Compound; Symmetry; Functional; Result
Li₄Ga; #87; DFT-PBE; "cell volume 166.3 Å³; number of formula units Z 2"
NaTa₃N₄; #164; DFT-PBE; "cell volume 91.04 Å³; number of atoms in the cell 8"